First-principles data

At the r2SCAN, from the Fermi surface level, C3PbZr4 (R-3m) shows a mean plasma frequency of 4.09 eV.